First-principles data

VNiP (Pnma), (100) surface, ending in V over Ni; r2SCAN; γ$_{surf}$: 2.2 J m⁻²
CsW$_2$O$_6$ (Fd$\bar{3}$m, cubic); r2SCAN; W–O nearest-neighbor distance: 1.93 Å; Cs–O nearest-neighbor distance: 3.26 Å
InSbS (C2/m), N on S's site, in the growth that favours it most; r2SCAN+rVV10 with HSE06 band edges; formation energy (charge +1, Fermi level at VBM): 3.68 eV; formation energy (charge 0, Fermi level at VBM): 3.20 eV; formation energy (charge -1, Fermi level at VBM): 3.27 eV
Cmcm BaCu4S3(010) on P4/nmm NdOCl(001); r2SCAN+rVV10 with HSE06 band edges (remark: 4f levels left out); valence band offset E$_v$(film) − E$_v$(substrate): 4.53 eV; conduction band offset E$_c$(film) − E$_c$(substrate): -0.540 eV